Simulation summary

We ran r2SCAN meta-GGA on SrIrIn4 [Cmcm] and found that its conventional cell volume is 585.8 Å³ and its number of formula units Z is 4. We ran r2SCAN meta-GGA on Sm2Cr2C3 [C2/m] and found that its conventional cell volume is 197.8 Å³ and its number of atoms in the cell is 14. When tetragonal Zr4AgIn3 [No. 139] is calculated with r2SCAN meta-GGA, the conventional cell volume is 342.1 Å³, the number of atoms in the cell is 16 and the volume per atom is 21.38 Å³. We ran r2SCAN meta-GGA on B2 RuGa [No. 221] and found that its conventional cell volume (2 atoms) is 27.02 Å³. When filled skutterudite LaOs4Sb12 is calculated with MS2, the conventional cell volume is 809.5 Å³, the number of atoms in the cell is 34 and the volume per atom is 23.81 Å³. We ran DFT (PBEsol) on orthorhombic ZrRuCo5Ge6 [No. 35] and found that its conventional cell volume is 342.9 Å³ and its number of atoms in the cell is 26. When tetragonal YCuZnAl2 [No. 107] is calculated with r2SCAN meta-GGA, the conventional cell volume (Z = 2) is 176.0 Å³ and the volume per atom is 17.60 Å³. When rhombohedral Ba4Cr2WMoO12 [No. 166] is calculated with r2SCAN+U, the conventional cell volume (hexagonal axes) is 780.0 Å³ and the number of atoms in the cell is 60. When monoclinic Sc4Cr2Ga3C3 [No. 15] is calculated with r2SCAN meta-GGA, the conventional cell volume is 692.6 Å³, the number of atoms in the cell is 48 and the volume per atom is 14.43 Å³. When tetragonal FePt6Ni [No. 123] is calculated with DFT (PBEsol), the conventional cell volume is 112.9 Å³ and the number of formula units Z is 1. When hexagonal W2Ru3Ir3 [No. 187] is calculated with DFT-LDA, the conventional cell volume (Z = 1) is 111.3 Å³. We ran PET-OMat-S (machine-learned potential) on Hf2ZrTiN4 [Cmmm] and found that its conventional cell volume is 180.8 Å³ and its number of atoms in the cell is 16. When SnGeSi2O8 [Pm] is calculated with SevenNet-l3i5 (machine-learned potential), the conventional cell volume is 113.8 Å³ and the number of atoms in the cell is 12. We ran DFT (PBEsol) on triclinic Ga2Al2TeSe5 [No. 1] and found that its conventional cell volume (10 atoms) is 253.6 Å³. When trigonal CoNiPCl [No. 156] is calculated with DFT (PBE), the conventional cell volume is 63.41 Å³ and the number of atoms in the cell is 4. We ran DFT (PBE) on cubic BaF2 [Fm-3m] and found that its conventional cell volume (Z = 4) is 248.0 Å³.